Calculated properties

BaSi (Pnma) / DFT (r2SCAN) / reflectivity at 450 nm: 45 % / reflectivity at 550 nm: 37 % / reflectivity at 633 nm: 37 % / reflectivity at 650 nm: 38 %
amorphous Ta83Al17 oxide / r2SCAN+rVV10 (remark: a learned potential made the glass) / ion-clamped dielectric constant: 3.99 / static dielectric constant κ: 17.4
tetragonal NbO(PO$_4$), hole carriers / HSE06 + SOC / Seebeck coefficient (1e+18 cm⁻³ doping, 900 K): 857 μV K⁻¹ / Seebeck coefficient (1e+19 cm⁻³ doping, 900 K): 658 μV K⁻¹ / Seebeck coefficient (1e+20 cm⁻³ doping, 900 K): 460 μV K⁻¹ / Seebeck coefficient (1e+21 cm⁻³ doping, 900 K): 263 μV K⁻¹
Lu$_3$Os (Pnma) / DFT (r2SCAN) / calculated density: 12.20 g/cm3 / E$_{compound}$ − E$_{competing}$ phases: -26 meV atom⁻¹ / atomization energy per atom: 5.59 eV/atom / DOS at E$_F$: 0.62 per eV per atom
D019 MoCo3 (P63/mmc) / DFT-LDA / N(E) within ~0.4 eV of E$_F$: 1.016 states/eV per atom / spin polarisation of the electronic states near the Fermi level: -1.68 % / largest local magnetic moment (spin contribution): 0.191 μB
Ti$_6$IrCu (I4/mmm) / DFT (r2SCAN) / CIELAB lightness: 79 / color coordinate a*: 2 / b*: 4 / chroma C*: 4
VMo$_4$Si$_3$ (I4/mcm) / DFT (r2SCAN) / mean Bader atomic volume of vanadium: 10.1 Å^3 / mean Bader atomic volume of molybdenum: 14.6 Å^3 / mean Bader atomic volume of silicon: 14.2 Å^3
La$_2$Ni$_3$PdSb$_4$ (P$\bar{4}$m2) / DFT (r2SCAN) / Drude plasma frequency: 3.56 eV / rms band velocity at the Fermi level: 5.31 ×10⁵ m/s / electrical resistivity times electron MFP: 21.9 ×10⁻¹⁶ Ω m² / smallest intraband plasma frequency: 2.79 eV / Drude plasma energy (maximum over directions): 3.88 eV / resistivity–mean free path product along the best axis: 17.9 ×10⁻¹⁶ Ω m²
La$_2$Y$_5$Hf$_6$N$_{15}$ (010) (Cm) / DFT (r2SCAN) / γ$_{surf}$: 2.22 J m⁻²
BaY$_2$FeO$_6$ (R$\bar{3}$) / DFT (r2SCAN) (remark: doubtful) / largest local magnetic moment (spin contribution): 3.529 μB
Mg5Pd6P (Cmmm) / DFT (r2SCAN) / bandwidth of hyperbolic dispersion: 0.00 eV / average interband dielectric loss factor ε″ over the 800–2500 nm band: 33
TaNiIr$_2$ (P4/mmm) / DFT (r2SCAN) / Drude plasma frequency: 4.12 eV / rms band velocity at the Fermi level: 5.23 ×10⁵ m/s / electrical resistivity times electron MFP: 16.4 ×10⁻¹⁶ Ω m² / smallest intraband plasma frequency: 3.51 eV / Drude plasma energy (maximum over directions): 4.39 eV / resistivity–mean free path product along the best axis: 14.4 ×10⁻¹⁶ Ω m²